First-principles data

Crystal; Symmetry; Theory; Remark; Result
Sb2Po2Se; R-3m, no. 166; rev-vdW-DF2; -; "cell volume V (hexagonal axes) 485.7 Å³; number of atoms in the cell 15; volume per atom 32.38 Å³"
ZnAl2S4; Cmc21, no. 36; r2SCAN; -; volume of the unit cell (Z = 4) 649.6 Å³
Co3Ge; P63/mmc, no. 194; r2SCAN; -; unit cell volume (8 atoms) 90.24 Å³
ZrMoS3Te; P3m1, no. 156; BEEF-vdW; doubtful; unit cell volume (Z = 1) 137.5 Å³
Ta2Co; I4/mcm, no. 140; r2SCAN; -; "volume of the conventional unit cell (12 atoms) 183.6 Å³; volume per atom 15.30 Å³"
AgNCO; Cmcm; HSE06+D3; doubtful: it relaxed to a cell whose proportions differ from the given one's by over 8%; volume of the conventional unit cell (16 atoms) 254.5 Å³
Zr3C2; P63/mmc, no. 194; MACE-MPA-0 (machine-learned potential); -; "unit cell volume 158.9 Å³; number of formula units Z 2"
SmGaSe2; Pm, no. 6; PBEsol; -; "unit-cell volume 90.08 Å³; number of formula units Z 1; volume per atom 22.52 Å³"
La3Cu11; Immm, no. 71; r²SCAN+rVV10; -; "cell volume V 464.0 Å³; number of atoms in the cell 28"
Sr2Bi3; Pnna, no. 52; PET-MAD-S 1.6 (machine-learned potential); -; "conventional cell volume (20 atoms) 715.2 Å³; volume per atom 35.76 Å³"
TaVGe; P4/nmm; PBEsol; -; "unit cell volume 89.46 Å³; number of atoms in the cell 6; volume per atom 14.91 Å³"
ScTaN2; P63/mmc, no. 194; MACE-MPA-0 (machine-learned potential); -; "unit cell volume 86.70 Å³; number of atoms in the cell 8"
La2OsPd; Amm2, no. 38; HSE06; -; "unit cell volume 192.8 Å³; number of formula units Z 2; volume per atom 24.10 Å³"
ZnInSbTe; R3m, no. 160; r²SCAN+rVV10; -; "cell volume (hexagonal axes, 12 atoms) 379.1 Å³; volume per atom 31.59 Å³"
La2PtCu; Amm2; r2SCAN; -; "unit cell volume (Z = 2) 202.1 Å³; volume per atom 25.26 Å³"
HgBe4Te5; I-4; PET-OMat-S (machine-learned potential); -; "conventional cell volume 499.8 Å³; number of atoms in the cell 20"
HfZr3Re6Zn2; P3m1, no. 156; r2SCAN; -; "unit cell volume 203.3 Å³; number of formula units Z 1"
Ti2TaZrN4; I4/mmm, no. 139; HSE06; -; unit cell volume (Z = 2) 165.2 Å³
C12H22Br2MgN10O6; P-1, no. 2; r²SCAN+rVV10; -; "volume of the unit cell 538.0 Å³; number of formula units Z 1; volume per atom 10.15 Å³"
Rb3TlTe2; Ibam, no. 72; r²SCAN+rVV10; -; cell volume V (Z = 4) 1032 Å³
BiSbSe3; P21/m, no. 11; r2SCAN; -; "cell volume 307.9 Å³; number of atoms in the cell 10"
AlBN2; Pmm2, no. 25; PET-OMat-S+D3(BJ) (machine-learned potential); -; "conventional cell volume (16 atoms) 188.4 Å³; volume per atom 11.78 Å³"
SnNbF6; P21/c; r²SCAN+rVV10; -; cell volume V (32 atoms) 462.1 Å³
LuInN2; I41/amd, no. 141; PBEsol; -; unit cell volume (Z = 4) 207.1 Å³